Simulation summary

| crystal | symmetry | method | result |
|---|---|---|---|
| RhPb | P6/mmm | OFR2 | unit cell volume (Z = 3) 123.8 Å³ |
| AgCd2GaO4 | I-42m, No. 121 | HSE06 | unit cell volume 239.3 Å³; number of atoms in the cell 16; volume per atom 14.95 Å³ |
| Cs2InPu3O12 | C2/m, No. 12 | r2SCAN+U | unit cell volume (Z = 2) 658.1 Å³; volume per atom 18.28 Å³ |
| YThO2N | P3m1, No. 156 | r2SCAN | unit cell volume 74.50 Å³; number of formula units Z 1 |
| AlMo3O6 | P6_3/m, No. 176 | r2SCAN | unit cell volume 507.2 Å³; number of atoms in the cell 40 |
| Cs2Pb3Te3Cl2 | I4/mmm, No. 139 | r2SCAN+rVV10 | unit cell volume (Z = 2) 729.6 Å³ |
| Ba2Si3O8 | P21 | r2SCAN | unit cell volume (52 atoms) 817.2 Å³ |
| CsUTaO6 | Imma, No. 74 | r2SCAN | unit cell volume 630.0 Å³; number of formula units Z 4 |